Simulation summary

When a (0001) slab of praseodymium vanadium germanide PrVGe3 (P6_3/mmc, No. 194) (outermost layer half a layer of V, subsurface PrGe3) is calculated with r2SCAN, the work function is 3.67 eV.